{"compound": "ZnCrRhO4", "space_group": "Imma", "method": "r²SCAN+U", "per-axis rms displacement of Zn atoms from equilibrium at 0 K [Å]": 0.040, "per-axis rms displacement of Cr atoms from equilibrium at 0 K [Å]": 0.036, "per-axis rms displacement of Rh atoms from equilibrium at 0 K [Å]": 0.029, "per-axis rms displacement of O atoms from equilibrium at 0 K [Å]": 0.049}